{"formula": "3R-copper(I) gallium oxide", "xc": "r²SCAN", "α_V/3 at room temperature (r2SCAN, full QHA) [ppm/°C]": 7.0, "fraction of the positive contribution to thermal expansion canceled by modes with negative Grüneisen parameters at room temperature (r2SCAN) [%]": 1, "r2SCAN-calculated κ_ph/CLTE at room temperature [MW/m]": 4.41}